DFT results

SevenNet-l3i5+D3(BJ) (machine-learned potential) predicts that Rb$_2$S$_3$ (space group Cmc2$_1$) has a volume of the conventional unit cell of 588.0 Å³, a number of atoms in the cell of 20 and a volume per atom of 29.40 Å³. SevenNet-0 (machine-learned potential) predicts that Cr$_4$CN$_3$ (space group Cmmm) (remark: doubtful: it relaxed to a cell whose proportions differ from the given one's by over 8%) has a cell volume V (16 atoms) of 139.1 Å³ and a volume per atom of 8.695 Å³. r²SCAN gives Y$_4$Ir$_3$Ga$_{16}$ (space group P4/mmm) a conventional cell volume of 414.9 Å³ and a number of atoms in the cell of 23. B3LYP gives SrAu$_4$Sn (space group F$\bar{4}$3m) a unit cell volume (Z = 4) of 555.9 Å³. r²SCAN+rVV10 predicts that Ca$_5$Sb$_3$Cl (space group P6$_3$/mcm) has a volume of the unit cell of 498.2 Å³ and a number of atoms in the cell of 18. optB86b-vdW predicts that Ca$_2$MgAsN (space group P4/mmm) has a volume of the conventional unit cell (5 atoms) of 95.49 Å³. r²SCAN+U gives MnCl2 (space group I-42d) a cell volume V of 338.8 Å³, a number of atoms in the cell of 12 and a volume per atom of 28.23 Å³. r²SCAN+rVV10 gives BaLaAgTe$_3$ (space group Cmcm) a cell volume V (Z = 4) of 819.6 Å³.